At the DFT-PBE level, lanthanum antimonide [P4/mmm, No. 123] shows a conventional cell volume (Z = 1) of 60.80 Å³ and a volume per atom of 30.40 Å³.

At the DFT-PBEsol level, ordered Ba0.5Sr0.5TiO3 [Cm, No. 8] shows a conventional cell volume of 244.6 Å³ and a number of atoms in the cell of 20.

At the N12 level, SnPbS2 [R-3m, No. 166] shows a conventional cell volume (hexagonal axes, Z = 3) of 301.0 Å³.

According to MACE-MPA-0 (machine-learned potential), Al2AsSbO8 [Cmmm, No. 65] has a conventional cell volume (24 atoms) of 238.3 Å³.

At the MACE-MPA-0 (machine-learned potential) level, La4Bi2AsTe [P2/m, No. 10] shows a conventional cell volume (Z = 1) of 275.1 Å³.

According to PET-OMat-S (machine-learned potential), HfWC2 [R-3m, No. 166] has a conventional cell volume (hexagonal axes) of 136.3 Å³ and a number of formula units Z of 3.

According to DFT-r2SCAN, RbAg2SbS4 [P3221, No. 154] has a conventional cell volume (Z = 3) of 645.1 Å³.

At the DFT-HSE06 level, Sc2Se3 [R-3c] shows a conventional cell volume (hexagonal axes) of 727.4 Å³ and a number of atoms in the cell of 30.

At the DFT-r2SCAN level, Pd5Tl [C2/m, No. 12] shows a conventional cell volume (Z = 4) of 384.5 Å³ and a volume per atom of 16.02 Å³.

At the r2SCAN+SOC level, Zr2TiZn [P42/mmc] shows a conventional cell volume (Z = 2) of 153.4 Å³.

According to DFT-r2SCAN, silicon carbide [Cm, No. 8] has a conventional cell volume of 126.3 Å³ and a number of formula units Z of 6.

According to DFT (LDA), Sc2AlN3 [I4/mmm, No. 139] has a conventional cell volume of 121.6 Å³ and a number of atoms in the cell of 12.